Computed values

## Nb5WGa2 [P-4m2, no. 115]
LAK results
remark: doubtful: it includes the strain energy of another functional's geometry
energy relative to the composition-weighted average of W3Ga and Nb3Ga in their Pm-3n forms: 21.55 meV atom⁻¹